Calculated properties

Calculations on AgCu3Th4As4O4 (I-42m, tetragonal) with DFT (r2SCAN) yield a conventional cell volume of 546.1 Å³, a number of formula units Z of 2 and a volume per atom of 17.07 Å³.